* Cd4TiCaSb4 (P2/m, monoclinic): PBEsol (remark: another spin order may be lower) total magnetic moment 1.76 μB/formula unit